First-principles data

Calculations on Ac2AgIrO8 (space group P-1) with DFT-r2SCAN yield a zz component of the Ac electric-field-gradient tensor in its principal axis system of -27.7 ×10²¹ V/m² and a ηQ(Ac) of 0.23.
Calculations on calcium gallium germanide (Ca5Ga2Ge5) (space group C2/m) with DFT-r2SCAN yield a zz component of the Ga electric-field-gradient tensor in its principal axis system of 4.60 ×10²¹ V/m², a ηQ(Ga) of 0.57, a Ga NQCC (absolute value) of 19.0 MHz and a highest ν_NQR(Ga) of 10.0 MHz.
Calculations on Ag3Ga(PO4)2 (space group C2/m) with DFT-r2SCAN yield a zz component of the Ga electric-field-gradient tensor in its principal axis system of 1.83 ×10²¹ V/m², a ηQ(Ga) of 0.42, a Ga NQCC (absolute value) of 7.55 MHz, a highest ν_NQR(Ga) of 3.89 MHz, a zz component of the P electric-field-gradient tensor in its principal axis system of -0.87 ×10²¹ V/m² and a ηQ(P) of 0.15.
Calculations on rubidium silver mercury fluoride (RbAg2Hg2F7) (space group Immm) with DFT-r2SCAN yield a zz component of the Rb electric-field-gradient tensor in its principal axis system of 3.53 ×10²¹ V/m², a ηQ(Rb) of 0.45, a Rb NQCC (absolute value) of 11.4 MHz, a highest ν_NQR(Rb) of 5.88 MHz, a zz component of the Ag electric-field-gradient tensor in its principal axis system of 2.46 ×10²¹ V/m² and a ηQ(Ag) of 0.59.
Calculations on calcium manganese fluoride (CaMnF5) (space group P2_1/c) with r2SCAN+U yield a zz component of the Ca electric-field-gradient tensor in its principal axis system of -1.49 ×10²¹ V/m², a ηQ(Ca) of 0.42, a Ca NQCC (absolute value) of 1.47 MHz, a highest ν_NQR(Ca) of 0.310 MHz, a zz component of the Mn electric-field-gradient tensor in its principal axis system of -7.63 ×10²¹ V/m² and a ηQ(Mn) of 0.09.
With r2SCAN+rVV10, we obtain for beta-ammonium carbamate (NH4CH2O2N) a zz component of the C electric-field-gradient tensor in its principal axis system of 3.07 ×10²¹ V/m² and a ηQ(C) of 0.09.
With r2SCAN+rVV10, we obtain for barium thallium indium arsenide (BaTlInAs2) (space group C2/m) a zz component of the In electric-field-gradient tensor in its principal axis system of -2.62 ×10²¹ V/m², a ηQ(In) of 0.92, an In NQCC (absolute value) of 48.8 MHz and a highest ν_NQR(In) of 7.55 MHz.
Calculations on thallium cobalt sulfide (TlCoS4) (space group P-1) with r2SCAN+rVV10 yield a zz component of the Tl electric-field-gradient tensor in its principal axis system of 10.5 ×10²¹ V/m², a ηQ(Tl) of 0.78, a zz component of the Co electric-field-gradient tensor in its principal axis system of -2.79 ×10²¹ V/m², a ηQ(Co) of 0.88, a Co NQCC (absolute value) of 28.4 MHz and a highest ν_NQR(Co) of 5.57 MHz.
With DFT-r2SCAN, we obtain for titanium palladium nitride (Ti6PdN) (space group P-1) a zz component of the N electric-field-gradient tensor in its principal axis system of -1.04 ×10²¹ V/m², a ηQ(N) of 0.64, a N NQCC (absolute value) of 0.513 MHz and a highest ν_NQR(N) of 0.467 MHz.
With DFT-r2SCAN, we obtain for calcium cobalt zinc phosphide (CaCoZnP) (space group P4/nmm) a zz component of the P electric-field-gradient tensor in its principal axis system of 0.02 ×10²¹ V/m².
With r2SCAN+rVV10, we obtain for Sr8Pd2P (space group C2/m) a zz component of the P electric-field-gradient tensor in its principal axis system of 2.74 ×10²¹ V/m² and a ηQ(P) of 0.35.
With DFT-r2SCAN, we obtain for cesium rubidium rhodium fluoride (Cs2RbRhF6) (space group Fm-3m) a zz component of the Cs electric-field-gradient tensor in its principal axis system of 0.00 ×10²¹ V/m², a zz component of the Rb electric-field-gradient tensor in its principal axis system of 0.00 ×10²¹ V/m², a zz component of the Rh electric-field-gradient tensor in its principal axis system of 0.00 ×10²¹ V/m², a zz component of the F electric-field-gradient tensor in its principal axis system of 13.3 ×10²¹ V/m² and a ηQ(F) of 0.00.